r²SCAN+DMFT at 600 K with a fixed double counting, paramagnetic gives MnZnGe in P4/nmm (double counting: fixed, kelvin: 600) a calculated paramagnetic-phase band gap from dynamical mean-field theory of 0.0 eV and a largest instantaneous local magnetic moment along one axis from DMFT of 2.83 μ_B.